Simulation summary

Within DFT-PBEsol, Ge₃Si₃N₈ [P6̄, no. 174] is found to have a unit cell volume of 161.0 Å³ and a number of formula units Z of 1.

mercury(II) molybdate [C2/c, no. 15] was studied in r²SCAN+SOC, where its unit cell volume (24 atoms) equals 331.0 Å³.

Within DFT (LDA), A15 V3Pt [Pm-3n] is found to have a unit cell volume of 104.7 Å³ and a number of atoms in the cell of 8.

silver(I) nitrate [P2₁2₁2, no. 18] was studied in DFT-PBEsol, where its unit cell volume equals 127.7 Å³ and its number of formula units Z equals 2.

Li₂MgTiS₄ [I4̄, no. 82] was studied in DFT-HSE06, where its unit cell volume equals 342.4 Å³, its number of formula units Z equals 2 and its volume per atom equals 21.40 Å³.

Within PBE+D3, rock-salt CrN [Fm-3m] is found to have a unit cell volume of 68.32 Å³ and a number of atoms in the cell of 8.

In₃As₂Sb [I4̄m2, no. 119] was studied in PET-OMAD-S (machine-learned potential), where its unit cell volume equals 363.5 Å³ and its number of formula units Z equals 2.

Within PET-MAD-S 1.6 (machine-learned potential), Sn₃Ge₂ [Cm, no. 8] is found to have a unit cell volume of 482.6 Å³ and a number of formula units Z of 4.

Within DFT-PBEsol, LaAlWO₆ [P312, no. 149] is found to have a unit cell volume of 114.1 Å³ and a number of atoms in the cell of 9.

Within HISS+SOC, Ca₂Pt₂Ga [Immm, no. 71] is found to have a unit cell volume of 212.5 Å³ and a number of formula units Z of 2.

TaV₅C₆ [C2/m, no. 12] was studied in PET-OMAD-S (machine-learned potential), where its unit cell volume equals 219.4 Å³, its number of formula units Z equals 2 and its volume per atom equals 9.142 Å³.

KCoC₄O₄ [I4̄, no. 82] was studied in DFT-PBEsol, where its unit cell volume equals 344.1 Å³, its number of formula units Z equals 2 and its volume per atom equals 17.20 Å³.